| Compound | Method | Remark | Electronic contribution to the dielectric constant | ε_static |
|---|---|---|---|---|
| glassy Al-Si-Sc-O-N (cation ratio Al:Si:Sc = 60:25:15, N/(N+O) = 0.5) | r²SCAN+rVV10 | a learned potential made the glass | 3.80 | 11.1 |
| glassy Al-B-O-N (cation ratio Al:B = 72:28, N/(N+O) = 0.36) | r²SCAN+rVV10 | a learned potential made the glass | 3.22 | 8.19 |
| glassy Hf₀.₄₈Si₀.₃₅Al₀.₁₇Ox | r²SCAN+rVV10 | a learned potential made the glass | 3.31 | 10.5 |
| glassy tin hafnium oxide (Hf/(Sn+Hf) = 0.26) | r²SCAN+rVV10 | a learned potential made the glass | 4.29 | 16.3 |
| glassy Hf₀.₇₃Nb₀.₁₇La₀.₁Ox | r²SCAN+rVV10 | a learned potential made the glass | 4.53 | 21.6 |
| glassy Al-Y-O-N (cation ratio Al:Y = 53:47, N/(N+O) = 0.35) | r²SCAN+rVV10 | a learned potential made the glass | 4.05 | 15.6 |
| amorphous As30Sb15Ga5Se50 | r²SCAN+rVV10 | a learned potential made the glass | 9.91 | 19.9 |
| glassy In-Zn-O (cation ratio In:Zn = 93:7) | r²SCAN+rVV10 | a learned potential made the glass | 4.55 | 16.5 |
| glassy Ge–Te–Se (44 at.% Ge, 12 at.% Te and 44 at.% Se) | r²SCAN+rVV10 | a learned potential made the glass | 10.9 | 19.5 |
| glassy Al-Mg-O-N (cation ratio Al:Mg = 53:47, N/(N+O) = 0.09) | r²SCAN+rVV10 | a learned potential made the glass | 2.92 | 9.17 |
| glassy Ti₀.₃₈Nb₀.₂₉Si₀.₁₇Al₀.₁₆Ox | r²SCAN+rVV10 | a learned potential made the glass | 4.06 | 17.4 |
| amorphous Hf40La25Ta23Sr12 oxide | r²SCAN+rVV10 | a learned potential made the glass | 4.11 | 20.5 |
| glassy Ge–Te–Se (30 at.% Ge, 9 at.% Te and 61 at.% Se) | r²SCAN+rVV10 | a learned potential made the glass | 6.90 | 9.57 |
| amorphous Lu48Zr45Ta7 oxide | r²SCAN+rVV10 | a learned potential made the glass | 4.22 | 19.5 |
| glassy Ti₀.₇₄Ba₀.₂₆Ox | r²SCAN+rVV10 | a learned potential made the glass | 4.49 | 22.9 |
| glassy Ta₀.₆Si₀.₄Ox | r²SCAN+rVV10 | a learned potential made the glass | 3.35 | 11.5 |
| amorphous Ge44Se38Te18 | r²SCAN+rVV10 | a learned potential made the glass | 11.7 | 20.0 |
| glassy LaZrOx (La:Zr = 82:18) | r²SCAN+rVV10 | a learned potential made the glass | 4.40 | 29.8 |
| glassy germanium silicon oxide (Si/(Ge+Si) = 0.13) | r²SCAN+rVV10 | a learned potential made the glass | 2.54 | 5.17 |
| glassy SiBOx (Si:B = 90:10) | r²SCAN+rVV10 | a learned potential made the glass | 2.12 | 3.65 |
| amorphous Hf54Ti22Ta13Zr11 oxide | r²SCAN+rVV10 | a learned potential made the glass | 4.69 | 21.4 |
| glassy Si₀.₅₇C₀.₂₉₁N₀.₁₃₉:H (21 at.% H, mass density 2.408 g cm⁻³) | r²SCAN+rVV10 | a learned potential made the glass | 6.63 | 9.82 |
| glassy B₀.₅Mg₀.₄Si₀.₁Ox | r²SCAN+rVV10 | a learned potential made the glass | 2.46 | 6.48 |
| glassy Ta₀.₅₈Y₀.₃₇Hf₀.₀₅Ox | r²SCAN+rVV10 | a learned potential made the glass | 4.16 | 18.3 |